DFT results

According to r2SCAN meta-GGA, Sr2MgPt4As3 (P-4m2) has an energy of formation of -0.9 eV/atom.

At the r2SCAN meta-GGA level, Y2Fe7 (R-3m) shows an energy of formation of 0.0 eV/atom.

According to rev-vdW-DF2, CO2 (R-3m) has an energy of formation of -1.4 eV/atom.

At the r2SCAN meta-GGA level, Zr2AlN (P6_3/mmc) shows an energy of formation of -1.2 eV/atom.

At the DFT-LDA level, Pt3Ag2Cu2 (C2/m) (remark: doubtful: it includes the strain energy of another functional's geometry) shows an energy of formation of 0.0 eV/atom.

According to r²SCAN+rVV10, K2Zn2BiAs (P-6m2) has an energy of formation of -0.4 eV/atom.

According to r²SCAN+U, Na4CrV3O8 (C2/m) has an energy of formation of -2.3 eV/atom.

According to r2SCAN meta-GGA, Sm3DyO6 (R-3) has an energy of formation of -3.8 eV/atom.